Computed values

compound	space group	case	functional	peak of the defect's emission [eV]	defect's classical barrier to capture [eV]
Ruddlesden–Popper O10Sr4Ti3	-	N dopant on an O site (N_O)	r²SCAN, against HSE06's band edges	0.63	0.08
Li8Nb7O24Ta	R3	In dopant on a Ta site (In_Ta)	r²SCAN, against HSE06's band edges	2.35	1.00
wolframite-type scandium tantalate	P2/c	N dopant on an O site (N_O)	r²SCAN, against HSE06's band edges	2.39	1.14